Calculations on Nb2PS (space group P-6m2) with r2SCAN yield a shear modulus G of 121 GPa and a modulus of elasticity in tension of 300 GPa. With r2SCAN, we obtain for Mg6S8Zr (space group #225) (at 300 K) a third-order force as a percentage of the second-order force for classical thermal displacements of 18, a percentage contribution of four-phonon processes to the scattering of heat-carrying phonons of 9 and an off-diagonal contribution to lattice thermal conductivity in percent of 15. Calculations on FMg2N (space group #166) with r2SCAN yield an effective mass of holes in the a–b plane of 1.2 mₑ. Calculations on Ag4MgZn3 (space group #25) with r2SCAN yield a main component V_zz of the EFG tensor at Mg of 0.95 ×10²¹ V/m², an asymmetry parameter of the electric field gradient at Mg of 0.01, a size of the Mg NMR quadrupolar coupling C_Q of 4.55 MHz and a highest pure quadrupole resonance frequency of magnesium of 1.36 MHz. Calculations on F6Mg2V (space group #136) with r2SCAN+U yield an energy above the convex hull of 4 meV/atom and a theoretical density of 3.46 g/cm^3. Calculations on FeNbTi (space group #74) with rMS-RPBEl (remark: doubtful: it relaxed to a cell whose proportions differ from the given one's by over 8%) yield an atomic volume of 15.0 Å³/atom. Calculations on GaMo4Se4Te4 (space group #216) (-0.75% biaxial strain in the (001) plane) with HSE06 yield a magnetic moment per atom of 0.08 μB/atom. Calculations on Cl4K2Pt (space group #123) with r2SCAN + SOC yield a r2SCAN gap with SOC of 1.87 eV. Calculations on Au3Bi (space group P63/mmc) with r2SCAN yield an interband ε_2 at 3 eV of 15 and an interband ε_2 at 5 eV of 5.6. With r2SCAN, we obtain for Co14FeZn (space group #38) a worst-axis ρ_0λ of 11.9 ×10⁻¹⁶ Ω m² and a spin polarization P of the electric current of 81 %. Calculations on La2Ag4ZnIn3 (space group Amm2) with HSE06 yield a computed energy band gap of 0.00 eV. With r2SCAN+U+rVV10, we obtain for AgCl8Mn2 (space group #2) an atomic volume of 23.7 Å³/atom. Calculations on C3NNb4 (space group #123) with HSE06 yield a computed energy band gap of 0.00 eV. Calculations on Hf2RhCu (space group P4/mmm) with r2SCAN yield a Fermi-level density of states of 0.98 per eV per atom. Calculations on CaCuGa2Zn (space group #119) with r2SCAN yield a number of 3d electrons per copper atom in filled states of 9.7, a Cu 3d-band center vs. E_F (occupied states) of -3.14 eV, a number of 3d electrons per zinc atom in filled states of 9.9, a Zn 3d-band center vs. E_F (occupied states) of -7.54 eV, a number of 4s electrons per gallium atom in filled states of 1.4 and a Ga 4s-band center vs. E_F (occupied states) of -6.53 eV. Calculations on NbPdTi (space group #164) with r2SCAN yield an interband ε_2 at 3 eV of 18 and an interband ε_2 at 5 eV of 9.1. With r2SCAN+rVV10, we obtain for Cl4LaRa (space group #15) an average QTAIM charge of Ra of 1.65 e, an average QTAIM charge of La of 1.55 e and an average QTAIM charge of Cl of -0.80 e. With r2SCAN, we obtain for GaPdSi2Sr (space group #119) a main component V_zz of the EFG tensor at Si of -2.11 ×10²¹ V/m² and an asymmetry parameter of the electric field gradient at Si of 0.17. Calculations on Sr3Zn4Si4 (space group Immm) with r2SCAN yield a ΔH_f of -0.44 eV/atom. Calculations on AlNi12Ti2V (space group #187) with r2SCAN yield a magnetic moment per atom of 0.00 μB/atom. With PBEsol, we obtain for Ba2BiO6Ta (space group #148) (-2% biaxial strain in the (10-10) plane) a min. optical phonon freq. at Γ (imag. as negative) of 77.30 1/cm, an average electronic part of the relative permittivity of 5.732 and a static refractive index n(0) averaged over directions of 2.394. With HSE06, we obtain for a BaCrF5(010) slab (space group #19) (a half-occupied layer of F termination above BaCrF, F, a half-occupied layer of F and F, from the bulk band edges) a surface electron affinity (EA) of 2.42 eV. Calculations on Cd4Te5Zn (space group #160) with r2SCAN+rVV10 and r2SCAN (remark: signs depend on the cell's orientation) yield a piezoelectric constant d15 of 2.6 pC/N, a piezoelectric constant d22 of 0.6 pC/N, a piezoelectric constant d31 of 1.0 pC/N and a piezoelectric constant d33 of -1.7 pC/N. Calculations on In3Pt5 (space group #65) with r2SCAN yield an interband ε_2 at 0.5 eV of 25, an interband ε_2 at 0.75 eV of 26, an interband ε_2 at 1 eV of 33, an interband ε_2 at 1.25 eV of 31, an interband ε_2 at 1.5 eV of 27 and an interband ε_2 at 2 eV of 26. With DD-RSH-CAM, we obtain for O vacancy in dolomite CaMg(CO3)2 (space group R-3) a (-/2-) defect level above the top of the valence band of 9.50 eV and a (-/2-) defect level below the bottom of the conduction band of 0.73 eV. Calculations on CuKO8Ru2 (space group #148) with HSE06 yield a size of the largest magnetic moment inside any copper atomic sphere of 0.80 Bohr magnetons, a size of the largest magnetic moment inside any ruthenium atomic sphere of 0.66 Bohr magnetons and a size of the largest magnetic moment inside any oxygen atomic sphere of 0.14 Bohr magnetons. With r2SCAN, we obtain for CuSe8Zr4 (space group #216) a ⟨V_Bader⟩(Cu) of 15.4 Å^3, a ⟨V_Bader⟩(Zr) of 13.7 Å^3 and a ⟨V_Bader⟩(Se) of 31.5 Å^3. Calculations on AlBiCa2O6 (space group #87) with SevenNet-0 (machine-learned potential) yield a min. optical phonon freq. at Γ (imag. as negative) of -152.3 1/cm. With HSE06, we obtain for Li2CdGeO4 (space group Pmn21) a computed E_g (direct) of 4.34 eV and a computed electronic band gap E_g with SOC included of 4.18 eV. Calculations on clinoenstatite (MgO3Si) (at 600 K) with r2SCAN yield a κ_L of 4.8 W m⁻¹ K⁻¹, a lattice thermal conductivity κ_pure of isotopically pure material of 4.8 W m⁻¹ K⁻¹, a κ_L at 100 nm grain size of 4.0 W m⁻¹ K⁻¹, a phonon thermal diffusivity D_ph of 1.4 mm²/s, a C_V of 3.47 MJ/(m³ K) and a heat-capacity-weighted anharmonic linewidth-to-frequency ratio in percent of 2.4. With r2SCAN, we obtain for CaCu2Si (space group #14) a fully quasi-harmonic mean linear thermal expansivity at T = 300 K computed with r2SCAN of 16.4 ppm/K and a fraction of the positive contribution to thermal expansion canceled by modes with negative Grüneisen parameters at 300 K (r2SCAN) of 0.00 %. With r2SCAN, we obtain for Ag3BiS3 (space group #161) a frequency of the strongest IR mode of 227 1/cm, an intensity of the strongest IR band of 499 km/mol, a total intensity of the IR-active modes of 1399 km/mol and a maximum polar LO phonon wavenumber of 307 1/cm.